r2SCAN's bands fitted to HSE06's (with spin-orbit coupling) gives InBP2 (space group I-42d) (temperature: 300, bands: hse06, carriers: holes, doping: 19) a band gap of the bands used, in HSE06 with spin-orbit coupling of 1.42 eV.